We ran r2SCAN+rVV10 on NiAs-type MgPo (P6₃/mmc) and found that its net magnetic moment is 0.00 μB per formula unit. We ran r2SCAN+rVV10 on RuOCl2 (Immm) and found that its net magnetic moment is 0.00 μB per formula unit. We ran WC on Sr2CoNiO5 (P4/mmm) (remark: another spin order may be lower) and found that its net magnetic moment is 3.99 μB per formula unit. When FeLi₃F₆ (Fm-3m) is calculated with r2SCAN+U, the net magnetic moment is 0.00 μB per formula unit. When Heusler GaCo₂Mn is calculated with DFT (PBEsol), the net magnetic moment is 4.08 μB per formula unit. When Rh₆LaSb₄ (P-6m2) is calculated with r2SCAN meta-GGA, the net magnetic moment is 0.00 μB per formula unit. We ran r2SCAN meta-GGA on TlPd (P6₃/mmc) and found that its net magnetic moment is 0.00 μB per formula unit. When CuTb₂Ge₃ (Fmmm) is calculated with r2SCAN meta-GGA (remark: 4f moments left out), the net magnetic moment is 0.00 μB per formula unit. When Mo₂Y₅O₁₂ (C2/m) is calculated with BEEF-vdW, the net magnetic moment is 1.00 μB per formula unit. When YMnFeAl2C (Pmmm) is calculated with HSE06 hybrid DFT (remark: another spin order may be lower), the net magnetic moment is 4.96 μB per formula unit. We ran r2SCANh on ZnCu₂SiSe₃S (Cm) and found that its net magnetic moment is 0.00 μB per formula unit. We ran optB86b-vdW on ZnAgTi₂ (P4/mmm) and found that its net magnetic moment is 0.00 μB per formula unit. When HgZn3O4 (C2) is calculated with r2SCAN+rVV10, the net magnetic moment is 0.00 μB per formula unit. When RhSrSbO₆ (P312) is calculated with r2SCAN meta-GGA, the net magnetic moment is 0.00 μB per formula unit. We ran r2SCAN meta-GGA on InMn₄Ti₅ (P4/mmm) and found that its net magnetic moment is 2.11 μB per formula unit. When gamma-Ge₃N₄ (Fd-3m) is calculated with r2SCAN meta-GGA, the net magnetic moment is 0.00 μB per formula unit. When Mn₂SrSiGe (Cmcm) is calculated with AM05 (remark: another spin order may be lower), the net magnetic moment is 3.96 μB per formula unit. When Mg2Ni9O13 (C2/m) is calculated with r2SCAN+U, the net magnetic moment is 10.00 μB per formula unit. We ran r2SCAN meta-GGA on HgCuBa₂O₄ (P4/mmm) and found that its net magnetic moment is 0.00 μB per formula unit. When LiLa4RhO8 (Cmmm) is calculated with r2SCAN meta-GGA, the net magnetic moment is 0.00 μB per formula unit. When P₃N₃Br₈Cl₂ (Cm) is calculated with r2SCAN+D4, the net magnetic moment is 0.00 μB per formula unit. We ran r2SCAN+rVV10 on MoTeO₂F₆ (Cm) and found that its net magnetic moment is 0.00 μB per formula unit. We ran r2SCAN meta-GGA on IrFe₅ (Cmmm) and found that its net magnetic moment is 14.70 μB per formula unit. When LaK₂ClF₄ (P4/mmm) is calculated with r2SCAN+rVV10, the net magnetic moment is 0.00 μB per formula unit. When VMnCo2 (Fm-3m) is calculated with DFT (PBE), the net magnetic moment is 5.77 μB per formula unit. We ran r2SCAN meta-GGA on NpRb₂O₂F₄ (C2/m) and found that its net magnetic moment is 1.00 μB per formula unit. When MnCuOSe (P-1) is calculated with r2SCAN+rVV10 (remark: the magnetic order is undecided), the net magnetic moment is 0.00 μB per formula unit. When Mg2Ga2O5 (P2/m) is calculated with r2SCAN meta-GGA, the net magnetic moment is 0.00 μB per formula unit. We ran r2SCAN meta-GGA on TlGd₂CaN (P4/mmm) and found that its net magnetic moment is 0.00 μB per formula unit. We ran DFT (PBEsol) on TaPtAs (Pnma) and found that its net magnetic moment is 0.00 μB per formula unit. When InMg₂Y₂ (I4/mmm) is calculated with r2SCAN meta-GGA, the net magnetic moment is 0.00 μB per formula unit. We ran r2SCAN meta-GGA on RhCuSe₄ (P2₁/c) and found that its net magnetic moment is 0.00 μB per formula unit.